Calculated properties

Task: estimate the r²SCAN result for Mn₂CrC (P2₁/m).
Answer: total magnetic moment per atom 0.00 μ_B/atom

Task: estimate the r²SCAN result for Sn₂Zn₃Y₃ (Cmcm).
Answer: total magnetic moment per atom 0.18 μ_B/atom

Task: estimate the r2SCAN+rVV10 result for ScAmSb (P4/nmm).
Answer: total magnetic moment per atom 2.98 μ_B/atom

Q: What does BLYP give for the MnCs₂Br₆(1 1 1) surface (Fm-3m) (12.2 Å film)?
A: The total magnetic moment per atom is 0.33 μ_B/atom.

Q: What does r²SCAN give for Ga₅NiSr₂Si (Pmmm)?
A: The total magnetic moment per atom is 0.00 μ_B/atom.

Task: estimate the r²SCAN result for Rh₃FeLa₂As₄ (P-4m2).
Answer: total magnetic moment per atom 0.00 μ_B/atom

Task: estimate the r2SCAN+rVV10 result for GaCdAsO (R3).
Answer: total magnetic moment per atom 0.00 μ_B/atom

Q: What does r²SCAN give for Cr₄Hf₂Ge₃C₃ (C2/c)?
A: The total magnetic moment per atom is 0.00 μ_B/atom.

Task: estimate the r²SCAN result for Ni₂CoLa₆ (P2₁/c).
Answer: total magnetic moment per atom 0.00 μ_B/atom

Q: What does r²SCAN give for Cu2CrO5 (C2/c)?
A: The total magnetic moment per atom is 0.00 μ_B/atom.

Q: What does r²SCAN give for La10Sn3Sb3 (P-62m)?
A: The total magnetic moment per atom is 0.40 μ_B/atom.

Task: estimate the r²SCAN result for Sc₂BaO₄ (C2/c).
Answer: total magnetic moment per atom 0.00 μ_B/atom

Q: What does WC give for GaFe₆Ge (P-6m2) (-3% biaxial strain in the (0001) plane)?
A: The total magnetic moment per atom is 1.57 μ_B/atom.

Task: estimate the r²SCAN result for MoNaN₂ (Pbca) (remark: the magnetic order is undecided).
Answer: total magnetic moment per atom 0.00 μ_B/atom

Q: What does r²SCAN give for VSrSeO₆ (P-31c)?
A: The total magnetic moment per atom is 0.00 μ_B/atom.

Q: What does r2SCANh give for PdCs₂As₂ (Cmcm)?
A: The total magnetic moment per atom is 0.00 μ_B/atom.

Task: estimate the r2SCAN+U result for V₃LaO₆ (P4₂/n).
Answer: total magnetic moment per atom 0.60 μ_B/atom

Q: What does r²SCAN give for GaCrV₆ (Amm2)?
A: The total magnetic moment per atom is 0.00 μ_B/atom.

Q: What does r²SCAN give for PbBa₂B₆O₁₂ (R-3)?
A: The total magnetic moment per atom is 0.00 μ_B/atom.

Q: What does r2SCAN+rVV10 give for Rb4ScU3S8 (R-3m)?
A: The total magnetic moment per atom is 0.00 μ_B/atom.

Task: estimate the r2SCAN+rVV10 result for Be₂GeSiAs₄ (I-4).
Answer: total magnetic moment per atom 0.00 μ_B/atom

Task: estimate the r²SCAN result for Mn₃ScB₂ (P6/mmm).
Answer: total magnetic moment per atom 1.03 μ_B/atom

Q: What does r²SCAN give for V₂Sr₃Se₇ (I4/mmm) (at 4.5 GPa)?
A: The total magnetic moment per atom is 0.19 μ_B/atom.

Q: What does r2SCAN+U+rVV10 give for HgTiVI6 (P312)?
A: The total magnetic moment per atom is 0.33 μ_B/atom.